First-principles data

crystal, symmetry, theory, remark, result
orthorhombic CrAsTe, Pca2_1, PBEsol, -, total magnetic moment per formula unit 3.0 μB
orthorhombic CrCl2, Pnn2, PBEsol, -, total magnetization per formula unit 0.00 μB
orthorhombic Zr2SnO5, Iba2, HSE06, -, total magnetization per formula unit 0.00 μB
trigonal BaFeO6I, P312, HSE06, not the ground state, total magnetic moment 5.00 μB per formula unit
B3O2F5, Cc, r2SCAN, -, magnetic moment 0.00 μB/formula unit
half-Heusler TiNiSb, -, r2SCAN, -, net magnetic moment 0.00 μB per formula unit
triclinic LaNbV2Se5, P1, r2SCAN+rVV10, -, net moment 0.61 μB/formula unit
rhombohedral La3Ni2Ge2P, R-3m, r2SCAN, the magnetic order is undecided, net magnetic moment 0.5 μB/formula unit
monoclinic Ca2GeVO6, P2_1/c, r2SCAN+U, -, total spin moment 1.0 μB per formula unit
orthorhombic CoZnB, Cmcm, r2SCAN, -, total spin moment 0.00 μB/formula unit
Ti5Nb4P, Cmcm, r2SCAN, -, net magnetic moment 0.00 μB/formula unit
MnGeAs2, I-42d, MS2, in its own antiferromagnetic order, magnetic moment 0.00 μB per formula unit
Mn4Rh3Pt, P4/mmm, r2SCAN, the magnetic order is undecided, net moment per formula unit 17.4 μB
rhombohedral GdLuO3, R-3, r2SCAN, -, net magnetic moment 0.00 μB/formula unit
tetragonal FeCoNi, I4mm, LDA, -, total spin moment 4.70 μB per formula unit
WVS2Se2, P3m1, PBE+D3(BJ), another spin order may be lower, magnetic moment 0.82 μB per formula unit